Within r²SCAN+U and HSE06, orthorhombic Be1 Cr2 O4 (Pnma) is found to have an ε_∞ of 4.46, a lattice contribution to the static dielectric constant of 4.30, a refractive index n of 2.11, a refractive index anisotropy (Δn) of 0.070, a below-gap reflectance of 0.128 and an optical polarizability of 8.11 Å³ per formula unit.

orthorhombic N1 O2 Sr1 Ta1 (Ima2) was studied in HSE06, where its ε_∞ equals 6.10, its refractive index n equals 2.47, its refractive index anisotropy (Δn) equals 0.521, its below-gap reflectance equals 0.180 and its optical polarizability equals 9.84 Å³ per formula unit.

Within r²SCAN and r²SCAN+rVV10, monoclinic Au1 B1 S2 (C2/c) is found to have an ε_∞ of 5.73, a lattice contribution to the static dielectric constant of 0.50, a refractive index n of 2.39, a refractive index anisotropy (Δn) of 0.605, a below-gap reflectance of 0.169 and an optical polarizability of 12.1 Å³ per formula unit.

orthorhombic Li1 Mn1 O9 P3 (P212121) was studied in HSE06, where its ε_∞ equals 2.60, its refractive index n equals 1.61, its refractive index anisotropy (Δn) equals 0.011, its below-gap reflectance equals 0.055 and its optical polarizability equals 13.4 Å³ per formula unit.